| Formula | Symmetry | Theory | Result |
|---|---|---|---|
| MgZrZn6 | P4/mmm | DFT (r2SCAN) | unit cell volume (8 atoms) 128.5 Å³ |
| KLiAgAs | R3m | DFT (r2SCAN) | volume of the unit cell (hexagonal axes, 12 atoms) 302.7 Å³ |
| SrZrO3 | Imma | rev-vdW-DF2 | conventional cell volume (Z = 4) 283.2 Å³; volume per atom 14.16 Å³ |
| Pd3PtAg2S6 | P-3m1 | B1WC | volume of the conventional unit cell 214.4 Å³; number of atoms in the cell 12 |
| Ni5CdP | P4/mmm | DFT (LDA) | unit cell volume 81.67 Å³; number of formula units Z 1 |
| Ru2Co3Ni | Pm | PET-OMat-S (machine-learned potential) | cell volume 142.4 Å³; number of atoms in the cell 12 |
| PdCu | Pmmn | DFT-PBEsol | conventional cell volume 52.29 Å³; number of atoms in the cell 4 |
| TaPd6Al | P4/mmm | DFT-PBEsol | unit-cell volume 116.8 Å³; number of formula units Z 1; volume per atom 14.60 Å³ |